DFT results

1. V3SIBr6 (#8): r2SCAN+U+rVV10 electrons per atom (filled shells, Br 4p) 5.4, band centre from the valence band top (filled shells, Br 4p) -2.47 eV
2. LaCo3Cr4O12 (#204): r2SCAN+U electrons per atom (filled shells, La 5d) 1.2, band centre from the valence band top (filled shells, La 5d) -3.98 eV, electrons per atom (filled shells, La 4f) 0.2, band centre from the valence band top (filled shells, La 4f) -2.74 eV, electrons per atom (filled shells, Co 3d) 7.1, band centre from the valence band top (filled shells, Co 3d) -3.56 eV
3. Pt2TeSe (R3m): r2SCAN+rVV10 electrons per atom (filled shells, Pt 5d) 8.8, band centre from the Fermi level (filled shells, Pt 5d) -3.43 eV, electrons per atom (filled shells, Te 5s) 1.9, band centre from the Fermi level (filled shells, Te 5s) -11.70 eV, electrons per atom (filled shells, Te 5p) 4.0, band centre from the Fermi level (filled shells, Te 5p) -3.65 eV
4. BiMnFeCmO6 (P21): r2SCAN+U electrons per atom (filled shells, O 2p) 5.0, band centre from the valence band top (filled shells, O 2p) -3.91 eV
5. Cu3Ag (#47): DFT (r2SCAN) electrons per atom (filled shells, Cu 3d) 9.8, band centre from the Fermi level (filled shells, Cu 3d) -2.81 eV, electrons per atom (filled shells, Ag 4d) 9.8, band centre from the Fermi level (filled shells, Ag 4d) -5.26 eV
6. Co2ZrSn (#194): DFT (r2SCAN) electrons per atom (filled shells, Co 3d) 7.8, band centre from the Fermi level (filled shells, Co 3d) -2.29 eV, electrons per atom (filled shells, Zr 4d) 3.2, band centre from the Fermi level (filled shells, Zr 4d) -2.29 eV, electrons per atom (filled shells, Sn 5s) 1.4, band centre from the Fermi level (filled shells, Sn 5s) -8.35 eV
7. Nb4GeC2P (#187): DFT (r2SCAN) electrons per atom (filled shells, Nb 4d) 4.1, band centre from the Fermi level (filled shells, Nb 4d) -3.65 eV, electrons per atom (filled shells, Ge 4s) 1.3, band centre from the Fermi level (filled shells, Ge 4s) -9.00 eV, electrons per atom (filled shells, Ge 4p) 2.8, band centre from the Fermi level (filled shells, Ge 4p) -3.12 eV
8. La3SbAsO (#11): r2SCAN+rVV10 electrons per atom (filled shells, Sb 5p) 3.8, band centre from the Fermi level (filled shells, Sb 5p) -2.20 eV, electrons per atom (filled shells, As 4s) 1.5, band centre from the Fermi level (filled shells, As 4s) -10.50 eV, electrons per atom (filled shells, As 4p) 3.8, band centre from the Fermi level (filled shells, As 4p) -2.55 eV